compound & space group & method & result \\
\hline
La$_6$As$_3$Te$_2$Se & C2/m, monoclinic & r²SCAN+rVV10 & volume of the conventional unit cell 734.9 Å³; number of atoms in the cell 24 \\
Cu$_4$PdNiSn$_2$ & Pmm2, orthorhombic & DFT-r2SCAN & cell volume V 112.8 Å³; number of atoms in the cell 8 \\
Zr$_3$Sn$_7$O$_{20}$ & P2/m, monoclinic & DFT-HSE06 & cell volume V 367.2 Å³; number of atoms in the cell 30; volume per atom 12.24 Å³ \\
ordered Hf$_{0.8}$Ti$_{0.2}$C & Immm, orthorhombic & DFT-r2SCAN & volume of the unit cell (20 atoms) 240.6 Å³ \\
Cu$_2$PdO$_4$ & C2/m, monoclinic & DFT-r2SCAN & volume of the conventional unit cell (14 atoms) 155.0 Å³ \\
Be$_3$P$_2$ & R32, rhombohedral & r²SCAN+rVV10 & cell volume V (hexagonal axes, Z = 3) 187.5 Å³ \\
MgCdHg2Te4 & Pm & DFT (LDA) & cell volume V 265.4 Å³; number of atoms in the cell 8; volume per atom 33.17 Å³ \\
In4P2Te3 & Imm2 & r²SCAN+rVV10 & volume of the conventional unit cell 557.6 Å³; number of formula units Z 2 \\
K$_3$AlO$_3$ & C2/m, monoclinic & DFT-r2SCAN & cell volume (28 atoms) 480.2 Å³; volume per atom 17.15 Å³ \\
Cs8Cu6ReF18 & Fm-3m & r²SCAN+U & unit-cell volume 6996 Å³; number of atoms in the cell 132 \\
CrZn3Fe8O16 & C222 & PBE+U & volume of the unit cell (56 atoms) 627.2 Å³; volume per atom 11.20 Å³ \\
Y$_3$Sc$_5$Ni$_8$ & Pm-3m, cubic & DFT-r2SCAN & volume of the unit cell 270.7 Å³; number of atoms in the cell 16 \\